DFT results

We ran r2SCAN on LuYCu₄ (No. 44) and found that its volume of the unit cell is 205.1 Å³ and its number of atoms in the cell is 12. We ran r2SCAN on Rb₃Sr(BO₃)₂ (No. 164) and found that its volume of the unit cell (12 atoms) is 212.2 Å³. We ran r2SCAN on Ti13S14 (Pm) and found that its unit-cell volume is 834.8 Å³ and its number of formula units Z is 2. We ran r2SCAN on Pb₃ZnSnGe₄O₁₄ (No. 5) and found that its unit cell volume (Z = 2) is 650.4 Å³ and its volume per atom is 14.14 Å³. When Ba4SrN2S2 (C2/m) is calculated with PBEsol, the volume of the conventional unit cell is 500.9 Å³ and the number of atoms in the cell is 18. When LaNbO₄ (No. 115) is calculated with MACE-MPA-0 (machine-learned potential), the volume of the conventional unit cell (Z = 1) is 76.52 Å³. We ran r²SCAN+SOC on Ta₄NbC₄ (No. 87) and found that its unit cell volume is 218.6 Å³ and its number of formula units Z is 2. When Mg₈Au₂In₃ (No. 65) is calculated with r2SCAN, the volume of the unit cell (26 atoms) is 598.5 Å³. We ran PBEsol on Ta₂NbN₃ (No. 143) and found that its unit-cell volume is 134.9 Å³ and its number of atoms in the cell is 12. When BaPd₂Si₂ (No. 139) is calculated with r2SCAN, the unit-cell volume is 216.8 Å³ and the number of formula units Z is 2. When Sc₂ZrIn (No. 123) is calculated with r2SCAN, the volume of the conventional unit cell (Z = 1) is 91.96 Å³. We ran PBEsol on Pb₂Cd₂S₃Se (No. 166) and found that its cell volume (hexagonal axes, 24 atoms) is 556.3 Å³. We ran SevenNet-0+D3(BJ) (machine-learned potential) on C₁₂H₁₀Cl₂CdN₂O₄ (No. 2) and found that its unit-cell volume is 352.4 Å³ and its number of formula units Z is 1. We ran HSE06 on InAl₄As₂Sb₃ (No. 8) and found that its unit cell volume is 550.0 Å³ and its number of formula units Z is 2. When SrMoO₄ (No. 141) is calculated with LAK, the unit-cell volume (Z = 4) is 407.0 Å³. When Nb₂MoCo (No. 123) is calculated with MACE-MPA-0 (machine-learned potential), the cell volume V is 62.74 Å³ and the number of formula units Z is 1. We ran SevenNet-0 (machine-learned potential) on Pb₃S₂Se (No. 164) and found that its conventional cell volume is 168.5 Å³ and its number of formula units Z is 1. We ran r2SCAN on YGa₃Al₂ (No. 164) and found that its unit cell volume is 110.8 Å³ and its number of atoms in the cell is 6. We ran PBEsol on Sr₂HfO₄ (No. 55) and found that its unit-cell volume (14 atoms) is 204.0 Å³. We ran r2SCAN on CoPtCu₃ (No. 8) and found that its cell volume V is 124.5 Å³ and its number of atoms in the cell is 10. We ran SCAN on KNaSe (F-43m) and found that its volume of the unit cell (Z = 4) is 382.3 Å³. We ran r²SCAN+U on K5Pu3O12 (P-62m) and found that its unit cell volume is 341.8 Å³ and its number of atoms in the cell is 20. When AgIn₃ (No. 139) is calculated with PBEsol, the unit-cell volume (8 atoms) is 178.7 Å³ and the volume per atom is 22.34 Å³. We ran rev-vdW-DF2 on ZrMo₂O₈ (No. 164) and found that its volume of the conventional unit cell is 178.5 Å³ and its number of atoms in the cell is 11.